Task: estimate the RPBE result for Zr5CN4 (R-3m).
Answer: conventional cell volume (hexagonal axes) 376.4 Å³, number of formula units Z 3 and volume per atom 12.55 Å³

Task: estimate the r²SCAN+rVV10 result for Mn2GeSe5 (P-1).
Answer: conventional cell volume (16 atoms) 357.3 Å³ and volume per atom 22.33 Å³

Task: estimate the r²SCAN+D3(BJ) result for Hf2TeSH2Br2 (Pm).
Answer: conventional cell volume 156.1 Å³ and number of formula units Z 1

Task: estimate the rev-vdW-DF2 result for SnMgO2 (P4/nmm).
Answer: conventional cell volume (Z = 2) 118.9 Å³

Task: estimate the r²SCAN+U result for AlGeTaO6 (P42nm).
Answer: conventional cell volume 179.3 Å³ and number of formula units Z 2

Q: What does PET-MAD-S 1.6 (machine-learned potential) give for Ta2TiC3 (Immm)?
A: The conventional cell volume (Z = 2) is 129.6 Å³.

Task: estimate the HSE12s result for Cs2Rb2TlBr5 (C2).
Answer: conventional cell volume 884.5 Å³ and number of formula units Z 2

Task: estimate the TPSS result for hexagonal close-packed zirconium.
Answer: conventional cell volume (2 atoms) 46.07 Å³

Task: estimate the r²SCAN+U+rVV10 result for Cu5MoCl12 (C2/m).
Answer: conventional cell volume (Z = 2) 762.1 Å³

Q: What does PET-OMat-S (machine-learned potential) give for TiMoNiAl5 (Pmm2)?
A: The conventional cell volume is 118.4 Å³ and the number of formula units Z is 1.

Q: What does PBEsol give for VFeCoSi (F-43m)?
A: The conventional cell volume (16 atoms) is 174.3 Å³.

Task: estimate the r2SCAN result for RbNa(BF4)2 (R-3m).
Answer: conventional cell volume (hexagonal axes) 460.1 Å³, number of formula units Z 3 and volume per atom 12.78 Å³